## VH4O2I2 [C2/m]
PBEsol results
unit-cell volume: 323.4 Å³
number of formula units Z: 2
volume per atom: 17.97 Å³